Calculated properties

ordered Mg0.5Zn0.5O (R-3m) was studied in DFT-PBEsol, where its lowest optical phonon at the zone centre (negative if imaginary) equals 161.8 cm⁻¹, its mean electronic relative permittivity equals 4.104, its long-wavelength refractive index (mean over directions) equals 2.026 and its birefringence (extraordinary less ordinary index) equals -0.019. Within DFT-PBEsol, Pd5LiAs (P4/mmm) is found to have a lowest optical phonon at the zone centre (negative if imaginary) of 85.76 cm⁻¹. Within EAM (force field), Ni12Pt3Fe (P4/mmm) is found to have a lowest optical phonon at the zone centre (negative if imaginary) of 63.65 cm⁻¹. AlLi2BS4 (I-4) was studied in DFT (r2SCAN), where its lowest optical phonon at the zone centre (negative if imaginary) equals 145.9 cm⁻¹. Pd3Ti5 (P4/mmm) was studied in DFT-PBEsol, where its lowest optical phonon at the zone centre (negative if imaginary) equals 67.66 cm⁻¹. GaZn2AlSr (Imm2) was studied in DFT-PBEsol, where its lowest optical phonon at the zone centre (negative if imaginary) equals 90.24 cm⁻¹, its electron-phonon coupling constant λ equals 0.356 and its electrons' mean free path at 300 K equals 10.95 nm. Within DFT (r2SCAN), In3AlCd2Y6 (I4mm) is found to have a lowest optical phonon at the zone centre (negative if imaginary) of 54.56 cm⁻¹. Within DFT-PBEsol, Pb5S2Se2Te (R3m) (uniaxially strained by +2% along [0001], zero transverse strain) is found to have a lowest optical phonon at the zone centre (negative if imaginary) of 27.72 cm⁻¹. BiRhSe (P213) (at 10 gigapascals) was studied in hybrid DFT (HSE06), where its lowest optical phonon at the zone centre (negative if imaginary) equals 85.09 cm⁻¹. Co3Si (P63/mmc) (+2.4% uniaxial strain along [0001]) was studied in HISS, where its lowest optical phonon at the zone centre (negative if imaginary) equals -420.3 cm⁻¹. Within DFT (r2SCAN), OsGe (P213) is found to have a lowest optical phonon at the zone centre (negative if imaginary) of 99.56 cm⁻¹. Within optB88-vdW, Hf3Te2Se (R32) is found to have a lowest optical phonon at the zone centre (negative if imaginary) of 86.78 cm⁻¹. Sn4GeSi3 (R3m) (+6.75% shear strain between [1-100] and [0001]) was studied in DFT-PBEsol, where its lowest optical phonon at the zone centre (negative if imaginary) equals 25.79 cm⁻¹. PbMnF6 (R-3m) was studied in DFT (r2SCAN), where its lowest optical phonon at the zone centre (negative if imaginary) equals -46.22 cm⁻¹. SnFBr (C2/m) (at 2 gigapascals) was studied in rVV10, where its lowest optical phonon at the zone centre (negative if imaginary) equals 15.19 cm⁻¹. Within rVV10, Pt3SeS3Te2 (P3m1) (+2.4% biaxial strain in (0001), no Poisson relaxation) is found to have a lowest optical phonon at the zone centre (negative if imaginary) of 25.96 cm⁻¹. Tl4As3Bi (P-43m) was studied in DFT (r2SCAN), where its lowest optical phonon at the zone centre (negative if imaginary) equals 18.19 cm⁻¹. Within r²SCAN+D3(BJ), AuF2 (Cmce) (-2% uniaxial strain along [001]) is found to have a lowest optical phonon at the zone centre (negative if imaginary) of -129.5 cm⁻¹. ordered AlP0.2Sb0.8 (R3m) (at 1.5 gigapascals) was studied in DFT (r2SCAN), where its lowest optical phonon at the zone centre (negative if imaginary) equals 40.60 cm⁻¹, its mean lattice thermal conductivity at 300 K equals 26.70 W/(m K), its lattice thermal conductivity across the c axis at 300 K equals 29.29 W/(m K) and its mean lattice thermal conductivity at 300 K with a single isotope of each element equals 27.21 W/(m K). ZnPb2SSe2 (Imm2) was studied in PET-MAD-S 1.6 (machine-learned potential), where its lowest optical phonon at the zone centre (negative if imaginary) equals -98.86 cm⁻¹. Within PET-OMat-S (machine-learned potential), Zn4Cu3Au (P4/mmm) is found to have a lowest optical phonon at the zone centre (negative if imaginary) of 75.25 cm⁻¹. Within DFT-PBEsol, NbBi2LiO6 (P21/c) is found to have a lowest optical phonon at the zone centre (negative if imaginary) of -43.78 cm⁻¹, a mean electronic relative permittivity of 6.816 and a long-wavelength refractive index (mean over directions) of 2.611. Within DFT-PBEsol, monoclinic tungsten trioxide (P21/c) (-1% [100] uniaxial strain) is found to have a lowest optical phonon at the zone centre (negative if imaginary) of 29.74 cm⁻¹. Within DFT (r2SCAN), Cu4SSeTe2 (P3m1) (+1% biaxial strain in the (10-10) plane) is found to have a lowest optical phonon at the zone centre (negative if imaginary) of 35.47 cm⁻¹. Within BEEF-vdW, ordered NaBr0.5I0.5 (R-3m) is found to have a lowest optical phonon at the zone centre (negative if imaginary) of 58.61 cm⁻¹. GaY2Lu3N6 (P-6m2) (same cell size and shape as Sc3Y2GaN6) was studied in DFT (r2SCAN), where its lowest optical phonon at the zone centre (negative if imaginary) equals 74.90 cm⁻¹, its mean electronic relative permittivity equals 6.627 and its long-wavelength refractive index (mean over directions) equals 2.574. Al2BiLaO6 (R3) was studied in DFT-PBEsol, where its lowest optical phonon at the zone centre (negative if imaginary) equals 87.69 cm⁻¹, its mean electronic relative permittivity equals 5.630 and its long-wavelength refractive index (mean over directions) equals 2.373. bismuth oxyselenide (Bi2O2Se) (I4/mmm) was studied in DFT (r2SCAN), where its lowest optical phonon at the zone centre (negative if imaginary) equals 20.49 cm⁻¹. Mo2RhNi (I4/mmm) was studied in DFT-PBEsol, where its lowest optical phonon at the zone centre (negative if imaginary) equals 139.6 cm⁻¹, its resistivity from phonons at 300 K (in the basal plane) equals 16.88 μΩ cm, its resistivity from phonons at 300 K (along c) equals 30.71 μΩ cm, its electron-phonon coupling constant λ equals 0.709 and its electrons' mean free path at 300 K equals 5.412 nm. Within DFT (r2SCAN), InScO2 (P63/mmc) is found to have a lowest optical phonon at the zone centre (negative if imaginary) of -85.62 cm⁻¹. Within hybrid DFT (HSE06), Cd3ZnBa (I4mm) (same cell size and shape as BaZnIn3) is found to have a lowest optical phonon at the zone centre (negative if imaginary) of 52.87 cm⁻¹. Within r²SCAN+rVV10, SiP (R3m) (on the lattice of GeP) is found to have a lowest optical phonon at the zone centre (negative if imaginary) of 109.9 cm⁻¹.